β-FeSe (space group P4/nmm)
functional: r2SCAN+rVV10
energy above hull (E_hull): 0.0 meV/atom
E_coh: 4.20 eV atom⁻¹
calculated density: 5.33 g/cm3
expt.: cohesive energy 707 kJ/mol, or 3.66 eV per atom (heats of formation), density 6.7 g/cm³ (300 K)

BiCeOSe2 (space group P4/nmm, tetragonal)
functional: r2SCAN
O quadrupolar coupling magnitude: 0.090 MHz
highest ν_NQR(O): 0.024 MHz

CdCaBaS3 (space group Cmcm, orthorhombic)
functional: PBEsol
remark: without LO-TO splitting
ω_max(Γ): 304 cm-1

AlFeCo2 (space group Fm-3m, cubic)
functional: r2SCAN
mean coefficient of linear thermal expansion at 100 K: 4.0 ×10⁻⁶ K⁻¹
mean coefficient of linear thermal expansion at 200 K: 7.9 ×10⁻⁶ K⁻¹
mean coefficient of linear thermal expansion at room temperature: 9.2 ×10⁻⁶ K⁻¹
mean coefficient of linear thermal expansion at 400 K: 9.9 ×10⁻⁶ K⁻¹
mean coefficient of linear thermal expansion at 500 K: 10.2 ×10⁻⁶ K⁻¹
mean coefficient of linear thermal expansion at 700 K: 10.7 ×10⁻⁶ K⁻¹

alpha-tetraphosphorus pentasulfide
functional: r2SCAN+rVV10
shortest P–S bond length: 1.94 Å

CuYSeS (space group P3m1, trigonal), at a temperature of 300 K
functional: r2SCAN
phonon thermal conductivity: 3.4 W/(m·K)
κ_L (isotopically pure): 3.5 W/(m·K)
κ_ph with boundary scattering for 100 nm grains: 1.9 W/(m·K)
thermal diffusivity due to phonons: 1.9 mm²/s
C_V/V: 1.79 MJ/(m³ K)
C_v-weighted anharmonic phonon linewidth as % of frequency: 3.8

BaCO3·H2O (space group Ama2, orthorhombic)
functional: HSE06
computed minimum direct energy gap: 6.53 eV

CdCu2SiS2Se2 (space group Fmm2, orthorhombic), at 0.5 gigapascals
functional: HSE06
lowest zone-center optical phonon frequency (negative if imaginary): 54.01 cm-1

V5Ba2O9 (space group P4/mmm, tetragonal)
functional: r2SCAN+U
computed E_gap: 0.00 eV

LuGdO3 (space group Ia-3, cubic), random alloy
functional: r2SCAN
avg. NN spacing (Lu–O): 2.25 Å
avg. NN spacing (Gd–O): 2.31 Å

TaV2WB2 (space group Amm2)
functional: r2SCAN
calculated density: 11.58 g/cm3
energy above the convex hull of competing phases: 85 meV/atom
E_coh: 6.87 eV atom⁻¹
electronic DOS g(E_F): 0.38 per eV per atom

SnMg2LaSi (space group I4mm, tetragonal)
functional: r2SCAN
absorptive part of the interband relative permittivity at 0.5 eV: 33
absorptive part of the interband relative permittivity at 0.75 eV: 33
absorptive part of the interband relative permittivity at 1 eV: 20
absorptive part of the interband relative permittivity at 1.25 eV: 13
absorptive part of the interband relative permittivity at 1.5 eV: 16
absorptive part of the interband relative permittivity at 2 eV: 19

Re(0001) on ZrC(001) (rock salt structure)
functional: r2SCAN+rVV10
reversible work per unit area to separate the interface into two free surfaces: 3.46 J/m²
W_adh (upper limit 2 × metal surface energy): 3.46 J/m²
Young contact angle θ_Y: 85.4 deg
interfacial separation: 2.17 Å

Au2Mg2SrGe2 (space group R-3m, rhombohedral)
functional: r2SCAN
real part of the dielectric function at 633 nm: 2.8
imaginary part of the dielectric function at 633 nm: 10

Mn2Ca2Ge2N (space group C2/m, monoclinic)
functional: r2SCAN
ρλ figure of merit along the worst transport axis: 84.6 ×10⁻¹⁶ Ω m²

Li2CaMgBr4Cl2 (space group P1)
functional: EV93
mean electronic dielectric constant ε_∞: 3.022
mean long-wavelength refractive index: 1.738

Mn2Pt9Ga (space group P4/mmm)
functional: r2SCAN
Mn-site V_zz: -0.22 ×10²¹ V/m²
asymmetry parameter η of the Mn EFG tensor: 0.00
Mn quadrupolar coupling magnitude: 1.72 MHz
highest ν_NQR(Mn): 0.515 MHz
Ga-site V_zz: -0.25 ×10²¹ V/m²
asymmetry parameter η of the Ga EFG tensor: 0.00

α-magnesium sesquicarbide
functional: HSE06
computed smallest direct gap: 3.546 eV
harmonic mean of the directional hole effective masses: 1.171 m0

Al4InAu3Sr2 (space group P-4m2, tetragonal)
functional: r2SCAN
shortest Au–Al bond length: 2.55 Å
shortest In–Al bond length: 2.74 Å
shortest Sr–Al bond length: 3.38 Å

GaAgP2S6 (space group C2, monoclinic), sheet, 1-layer slab
functional: HSE06+D3
cleaving energy: 0.22 J/m²

ordered LiMg0.5Zn0.5N (space group R3m, rhombohedral), +1.5% shear deformation between [11-20] and [1-100]
functional: r2SCAN
computed E_gap: 1.86 eV

Mo4Fe4MnMg3O16 (space group P2, monoclinic)
functional: r2SCAN+U
E(trial's own order) − E(lowest order found, collinear or not): 3.5 meV per magnetic atom
energy lowering due to spin noncollinearity with the structure frozen: 2.4 meV per magnetic atom
∠(S_i, S_j) for the closest spins that are neither parallel nor antiparallel: 140 deg
energy gain of noncollinear order over the lowest collinear state: 3.5 meV per magnetic atom
noncoplanar stabilization energy relative to the most stable coplanar or collinear spin configuration: 0.0 meV per magnetic atom
stabilisation of the most favourable collinear or non-collinear magnetic structure with respect to FM: 260 meV per magnetic atom

InAu2Ba2 (space group Cmmm, orthorhombic)
functional: r2SCAN
bandwidth of hyperbolic dispersion: 0.00 eV
mean imaginary part of the interband dielectric function from 800 to 2500 nm: 24

C28H46Li2N4 (space group P-1, triclinic)
functional: r2SCAN+rVV10
energy above hull (E_hull): 146 meV/atom
E_coh: 4.42 eV atom⁻¹
calculated density: 1.12 g/cm3